DFT results

PBEsol+DMFT predicts that MnCrV₄ [No. 123] (+2.4% equibiaxial strain in (100), other strain components zero) has an electronic heat capacity coefficient γ of 16.152 mJ/(mol K²).
PBEsol+DMFT predicts that the (110) surface of Ga₅CoRh₄ [No. 123] (film thickness 4.2 Å) has an electronic heat capacity coefficient γ of 36.99 mJ/(mol K²).
PBEsol+DMFT gives Ga₅FeHf [No. 123] an electronic heat capacity coefficient γ of 7.448 mJ/(mol K²).
PBEsol+DMFT predicts that CoIrGe2 [Pmn21] has an electronic heat capacity coefficient γ of 8.836 mJ/(mol K²).
PBEsol+DMFT gives TiTa2Mo [P4/mmm] an electronic heat capacity coefficient γ of 14.516 mJ/(mol K²).
PBEsol+DMFT predicts that RhLaBN [No. 129] has an electronic heat capacity coefficient γ of 2.140 mJ/(mol K²).
PBEsol+DMFT predicts that InCoTiHf [No. 99] has an electronic heat capacity coefficient γ of 14.328 mJ/(mol K²).
PBEsol+DMFT predicts that IrMn₃ [No. 194] has an electronic heat capacity coefficient γ of 18.620 mJ/(mol K²).